Ge3C5 in P1, No. 1 / r2SCAN meta-GGA / Hill shear modulus: 86.90 GPa / E_VRH: 215.9 GPa / Poisson's ratio νH in the Hill approximation: 0.242 / polycrystalline longitudinal sound velocity: 7.194 km/s / polycrystalline shear wave velocity: 4.195 km/s